Calculated properties

Within r²SCAN, harmonic, Nb4N5 (I4/m) is found to have a highest frequency in the r²SCAN phonon dispersion of 678 cm⁻¹, a lowest cell-doubling phonon frequency (r2SCAN, negative if imaginary) of 95 cm⁻¹, a first phonon band gap edge ratio from r2SCAN (upper/lower, 1 when there is no gap) of 1.19 and a harmonic ρc_v(298 K) from r2SCAN of 2.748 MJ/(m³·K).